{"formula": "Rb₂KInH₆", "sg": "Fm3̄m", "xc": "r2SCAN meta-GGA", "mean electron mass [electron masses]": 0.38}
{"formula": "Ba₄RuRe₂O₁₂", "sg": "R3̄m", "xc": "r2SCAN meta-GGA", "mean electron mass [electron masses]": 1.90}
{"formula": "Cs₆H₂Br₃F", "sg": "C2/m", "xc": "r²SCAN+rVV10", "mean electron mass [electron masses]": 0.65}
{"formula": "C9H21P", "sg": "P-1", "xc": "r²SCAN+rVV10", "mean electron mass [electron masses]": 1.90}
{"formula": "Sn₂PtSe₅S", "sg": "Cm", "xc": "r²SCAN+rVV10", "remark": "doubtful", "mean electron mass [electron masses]": 0.49}
{"formula": "Cs₄LaAc₃S₈", "sg": "R3̄m", "xc": "r²SCAN+rVV10", "mean electron mass [electron masses]": 0.58}
{"formula": "TlAgTe3", "sg": "C2/c", "xc": "r²SCAN+rVV10", "mean electron mass [electron masses]": 0.41}
{"formula": "Zn₂Sc₃AlO₈", "sg": "R3̄m", "xc": "DFT (PBEsol)", "mean electron mass [electron masses]": 0.38}
{"formula": "La5Gd3O12", "sg": "P1", "xc": "r2SCAN meta-GGA", "mean electron mass [electron masses]": 0.74}
{"formula": "Y₆WO₁₂", "sg": "R3̄", "case": "+2% axial strain along [0001] at fixed cross-section", "xc": "DFT (PBEsol)", "remark": "doubtful", "mean electron mass [electron masses]": 5.03}
{"formula": "CsLiZnTe₂", "sg": "P3m1", "xc": "DFT-LDA", "mean electron mass [electron masses]": 0.12}
{"formula": "TaF₅", "sg": "Cc", "xc": "r²SCAN+rVV10", "mean electron mass [electron masses]": 5.50}
{"formula": "Pb₂GaNbO₆", "sg": "Fm3̄m", "xc": "DFT (PBEsol)", "mean electron mass [electron masses]": 0.26}
{"formula": "CuCrF₅", "sg": "C2/c", "xc": "r²SCAN+U", "mean electron mass [electron masses]": 2.80}
{"formula": "NaAg3ZrS4", "sg": "P-43m", "xc": "DFT (PBEsol)", "mean electron mass [electron masses]": 0.31}
{"formula": "SeOH₂", "sg": "Pca2₁", "case": "at p = 4.5 GPa", "xc": "r²SCAN+D3(BJ)", "mean electron mass [electron masses]": 0.34}
{"formula": "CO₂-III", "case": "at p = 4 GPa", "xc": "r²SCAN+D3(BJ)", "mean electron mass [electron masses]": 1.24}
{"formula": "K3V(O2)4", "sg": "I-42m", "xc": "r2SCAN meta-GGA", "mean electron mass [electron masses]": 6.40}
{"formula": "TlCdPCl₆", "sg": "P312", "xc": "DFT (PBEsol)", "remark": "doubtful", "mean electron mass [electron masses]": 1.66}
{"formula": "TlCdFeCl5", "sg": "C2/c", "xc": "r²SCAN+U+rVV10", "mean electron mass [electron masses]": 43.00}
{"formula": "GaBAsSb", "sg": "Cc", "xc": "r2SCAN meta-GGA", "mean electron mass [electron masses]": 0.26}
{"formula": "InPO₄", "sg": "P6₂22", "xc": "r2SCAN meta-GGA", "mean electron mass [electron masses]": 0.50}
{"formula": "C13H24N2O", "sg": "P2/c", "xc": "r²SCAN+rVV10", "mean electron mass [electron masses]": 3.40}
{"formula": "Cs₂CdBr₄", "sg": "P2₁/c", "xc": "r²SCAN+rVV10", "mean electron mass [electron masses]": 0.45}